Formula; Functional; Result
monoclinic ZnAs₂(100) with a fcc Pt(100) overlayer; r2SCAN+rVV10; "shortest film–substrate distance 2.42 Å; interfacial dipole shift 1.47 eV"
Fm-3m Al(100) on I4/mmm Ba2ZnN2(001); r2SCAN+rVV10; "shortest film–substrate distance 1.79 Å; interfacial dipole shift 2.38 eV"
cubic PbTiO₃(100) with a cubic ThN(100) overlayer; r2SCAN+rVV10; "shortest film–substrate distance 2.40 Å; interfacial dipole shift -1.20 eV"
cubic CuI(100) with an α2-Ti₃Al(101̄0) overlayer, coincidence cell 2; r2SCAN+rVV10; "shortest film–substrate distance 2.34 Å; interfacial dipole shift -0.516 eV"
Pm-3m RuAl(110) on Fd-3m ZnAl2S4(110); r2SCAN+rVV10; "shortest film–substrate distance 2.31 Å; interfacial dipole shift 0.44 eV"
Fm-3m HfN(100) on I4/mmm K2UO4(001); r2SCAN+rVV10; "shortest film–substrate distance 1.95 Å; interfacial dipole shift 0.642 eV"
rhombohedral LaAlO₃(112̄0) with a cementite-type Cr₃C(011) overlayer; r2SCAN+rVV10; "shortest film–substrate distance 2.02 Å; interfacial dipole shift 1.10 eV"
tetragonal MgF₂(100) with a face-centered cubic Ag(100) overlayer; r2SCAN+rVV10; "shortest film–substrate distance 2.55 Å; interfacial dipole shift -0.0436 eV"
rhombohedral Sb₂Te₂Se(0001) with a hexagonal MnAs(101̄1) overlayer; r2SCAN+rVV10; "shortest film–substrate distance 2.66 Å; interfacial dipole shift -1.20 eV"
cubic Si(111) with a cubic Fe(111) overlayer; r2SCAN+rVV10; shortest film–substrate distance 2.25 Å
monoclinic Y₂GeO₅(201̄) with a cubic Laves phase HfMo₂(111) overlayer; r2SCAN+rVV10; "shortest film–substrate distance 1.98 Å; interfacial dipole shift 0.57 eV"
monoclinic Ga₂O₃(100) with a hexagonal NbN(101̄0) overlayer; r2SCAN+rVV10; "shortest film–substrate distance 1.96 Å; interfacial dipole shift 0.492 eV"
trigonal CaIr₂P₂(0001) with a cubic Si(111) overlayer; r2SCAN+rVV10; shortest film–substrate distance 2.28 Å
pyrite CoS₂(100) with a cubic CoAl(100) overlayer; r2SCAN+rVV10; "shortest film–substrate distance 2.11 Å; Φ(CoAl) − Φ(CoS₂) -0.34 eV"
cubic CaF₂(111) with an α-Ta(110) overlayer; r2SCAN+rVV10; "shortest film–substrate distance 2.08 Å; interfacial dipole shift 1.82 eV"
orthorhombic SnS(100) with an orthorhombic PtGe₂(010) overlayer; r2SCAN+rVV10; "shortest film–substrate distance 2.37 Å; interfacial dipole shift 0.69 eV"